DFT results

crystal	symmetry	theory	density of states at the Fermi level [per eV per atom]
Co$_2$NiSi$_2$	Pmma, No. 51	DFT (r2SCAN)	0.43
4H-BaRuO$_3$	P6$_3$/mmc, No. 194	DFT (r2SCAN)	0.33